Simulation summary

r2SCAN+rVV10 predicts that Sb4O(NO3)(PO4)3(021) (space group Cm, No. 8) (remark: perhaps lowered by a distortion) has a γ_surf of 0.54 J/m^2.

r2SCAN+rVV10 predicts that the (100) surface of Hg3Cd4Te6I2 (space group Cm) has a γ_surf of 0.30 J/m^2.

r2SCAN gives the (011) surface of gamma-Ca2SiO4 (space group Pnma) a γ_surf of 1.22 J/m^2.

r2SCAN gives intermetallic Ti2W(01-11) (space group P-3m1, No. 164) a γ_surf of 2.31 J/m^2.

r2SCAN predicts that the (103) surface of Ta2B (space group I4/m) has a γ_surf of 3.39 J/m^2.

r2SCAN predicts that the (11-1) surface of Ag2Al2Se3S (space group C2) has a γ_surf of 0.45 J/m^2.

r2SCAN gives the (10-17) surface of CaY4ReIr2AlH24 (space group R3m) (remark: may be polar) a γ_surf of 0.84 J/m^2.

r2SCAN predicts that a (10-10) slab of yttrium palladium germanide Y2Pd12Ge7 (space group P-3, No. 147) has a γ_surf of 1.28 J/m^2.

r2SCAN predicts that intermetallic ZrGa2Al(112) (space group I4/mmm, No. 139) has a γ_surf of 1.32 J/m^2.

rev-vdW-DF2 gives a (001) slab of barium tantalum nitride Ba2TaN3 (space group C2/c, No. 15) (19.7-Å-thick slab) (remark: doubtful: it includes the strain energy of another functional's geometry) a γ_surf of 0.88 J/m^2.

r2SCAN predicts that Heusler Co2TiAl(110) (Co2TiAl-terminated, with Co2TiAl beneath) has a γ_surf of 2.54 J/m^2.

r2SCAN predicts that intermetallic TaPt2Be(103) (space group P4/mmm, No. 123) has a γ_surf of 2.24 J/m^2.

r2SCAN predicts that intermetallic YBe4Al(100) (space group F-43m, No. 216) has a γ_surf of 0.79 J/m^2.

r2SCAN predicts that a (310) slab of titanium niobium nitride TiNb3N4 (space group Pm-3m, No. 221) (remark: perhaps lowered by a distortion) has a γ_surf of 1.66 J/m^2.

r2SCAN gives a (111) slab of Mg2C (magnesium methanide) (space group Fm-3m, No. 225) a γ_surf of 0.97 J/m^2.

r2SCAN gives a (0001) slab of TiO2 (titania) (space group P-31m, No. 162) a γ_surf of 0.79 J/m^2. In experiments on TiO2 (rutile, P42/mnm), the mean surface energy is 2.2 J/m² (calorimetry).

r2SCAN predicts that a (20-3) slab of Ga2O3 (gallia) (space group C2/m, No. 12) (remark: perhaps lowered by a distortion) has a γ_surf of 0.65 J/m^2.

r2SCAN predicts that a (010) slab of magnesium zinc sulfide Mg2ZnS3 (space group Fdd2, No. 43) has a γ_surf of 0.60 J/m^2.

r2SCAN predicts that the (101) surface of K2NiF4-type Ba2RuO4 (space group I4/mmm) (ending in half a plane of O over Ba) has a γ_surf of 1.08 J/m^2.

r2SCAN predicts that a (110) slab of lithium nickel rhodium boride Li2NiRh5B2 (space group P4/mbm, No. 127) has a γ_surf of 1.74 J/m^2.

r2SCAN gives the (001) surface of Li4Ca3Si2N6 (space group C2/m) a γ_surf of 1.16 J/m^2.

r2SCAN predicts that a (010) slab of SrAl2S4 (strontium thioaluminate) (space group Cccm, No. 66) (terminated by half a plane of Sr, with S beneath) has a γ_surf of 0.48 J/m^2.

r2SCAN predicts that the (001) surface of CdCr2S3 (space group Cc) has a γ_surf of 0.57 J/m^2.

r2SCAN+rVV10 predicts that a (0001) slab of cesium lanthanum indium telluride CsLa4InTe4 (space group R-3m, No. 166) has a γ_surf of 0.43 J/m^2.

r2SCAN predicts that a (112) slab of strontium cobalt phosphide SrCo5P3 (space group Cmcm, No. 63) has a γ_surf of 1.65 J/m^2.

r2SCAN predicts that a (001) slab of rubidium barium tantalum oxide Rb2BaTa2O7 (space group I4/mmm, No. 139) has a γ_surf of 0.16 J/m^2.

r2SCAN predicts that V4SiSb2(101) (space group I4/mcm, No. 140) (V-terminated, with Sb beneath) has a γ_surf of 1.47 J/m^2.

r2SCAN predicts that the (010) surface of Na2CaCrRe2B6P12 (space group Cm) (no spin) has a γ_surf of 1.87 J/m^2.

r2SCAN predicts that the (121) surface of Y3Pd2Zn9 (space group Immm) has a γ_surf of 1.36 J/m^2.

r2SCAN gives the (111) surface of CrB-type HfAl (space group Cmcm) a γ_surf of 1.85 J/m^2.

r2SCAN+rVV10 predicts that a (100) slab of rubidium lead oxide Rb2PbO3 (space group Cmc21, No. 36) has a γ_surf of 0.49 J/m^2.

PBEsol gives intermetallic Cs8NaAu6(0001) (space group R-3, No. 148) a γ_surf of 0.09 J/m^2.